r²SCAN gives rubidium iron chloride (RbFeCl₃) (space group I4₁32) a mass per unit volume of 3.33 g/cm³ and an energy of cohesion of 3.35 eV/atom.

r²SCAN predicts that yttrium boride (YB₄) (space group P4/mbm) has a mass per unit volume of 4.33 g/cm³, an E_compound − E_competing phases of -115 meV atom⁻¹, an energy of cohesion of 6.44 eV/atom and a DOS(EF) of 0.10 per eV per atom. When it is measured, the density is 4.29 g/cm³ (UB4 type, single crystal, grown in Al flux).